Computed values

## a-Si0.922N0.078:H (10 at.% H, mass density 2.344 g cm⁻³)
r2SCAN+rVV10 results
remark: a learned potential made the glass
amorphous limit of thermal conductivity (Cahill–Pohl) at 300 K: 1.1 W/mK
Cahill minimum lattice thermal conductivity κ_min at high temperature: 1.3 W/mK
vL: 7.62 km/s
transverse sound velocity: 4.29 km/s

## a-(Hf0.79Ti0.21)O2
r2SCAN+rVV10 results
remark: a learned potential made the glass
amorphous limit of thermal conductivity (Cahill–Pohl) at 300 K: 0.97 W/mK
Cahill minimum lattice thermal conductivity κ_min at high temperature: 1.1 W/mK
vL: 5.04 km/s
transverse sound velocity: 2.63 km/s

## amorphous Bi46Ga40Te14 oxide
r2SCAN+rVV10 results
remark: a learned potential made the glass
amorphous limit of thermal conductivity (Cahill–Pohl) at 300 K: 0.56 W/mK
Cahill minimum lattice thermal conductivity κ_min at high temperature: 0.58 W/mK
vL: 3.14 km/s
transverse sound velocity: 1.72 km/s

## amorphous As20Te80
r2SCAN+rVV10 results
remark: a learned potential made the glass; its conductivities tend to be high
amorphous limit of thermal conductivity (Cahill–Pohl) at 300 K: 0.23 W/mK
Cahill minimum lattice thermal conductivity κ_min at high temperature: 0.23 W/mK
vL: 2.18 km/s
transverse sound velocity: 1.14 km/s